Computed values

Compound; Symmetry; Theory; Result
SrIn5; P6/mmm; SOGGA11; "cell volume V (Z = 1) 181.4 Å³; volume per atom 30.23 Å³"
WV3C4; Pmm2; MACE-MPA-0 (machine-learned potential); "cell volume 77.18 Å³; number of atoms in the cell 8"
LaTi3VN5; Pmmn; r²SCAN; unit cell volume (Z = 2) 218.2 Å³
Ca3SnO; P4/mmm; PBEsol; unit-cell volume (5 atoms) 109.1 Å³
MgCuZn2; P4/mmm; PBEsol; cell volume (4 atoms) 58.27 Å³
LiMn3C; Pm-3m; PBEsol; "unit cell volume 54.65 Å³; number of atoms in the cell 5"
LuCuS2; P3m1; r²SCAN; "volume of the conventional unit cell 77.48 Å³; number of atoms in the cell 4"
Pr2CuGe6; C2/m; r²SCAN; "cell volume V (36 atoms) 745.2 Å³; volume per atom 20.70 Å³"